compound  symmetry  method  result
Se8TeO3  C2, #5  r²SCAN+rVV10  cell volume 576.0 Å³; number of formula units Z 2
HgPbS2  P3m1, #156  r²SCAN  unit cell volume 122.2 Å³; number of atoms in the cell 4
La32RuTe23  I-4  r²SCAN+rVV10  unit cell volume 3526 Å³; number of formula units Z 2; volume per atom 31.48 Å³
Ag3PSe4  Pmn2_1, #31  r²SCAN  cell volume 389.4 Å³; number of atoms in the cell 16; volume per atom 24.34 Å³
PdAgCu  P3m1  r²SCAN+D3(BJ)  unit cell volume 42.90 Å³; number of formula units Z 1
Sn2TeS  P4/mmm  PBE  volume of the unit cell 117.3 Å³; number of formula units Z 1; volume per atom 29.32 Å³
ReCs2OCl5  I4mm, #107  r²SCAN+rVV10  unit cell volume 511.9 Å³; number of atoms in the cell 18; volume per atom 28.44 Å³
Al2SeSCl2  Pm, #6  HSE06+D3  unit-cell volume (Z = 1) 151.9 Å³